MgNi3Fe5Cr3O16 (Cm)
functional: r2SCANh
energy gap at the r²SCANh level: 2.16 eV
difference between the direct and fundamental band gaps (r2SCANh): 0.11 eV

double perovskite Ca2CrOsO6
functional: r2SCANh
energy gap at the r²SCANh level: 1.82 eV
difference between the direct and fundamental band gaps (r2SCANh): 0.48 eV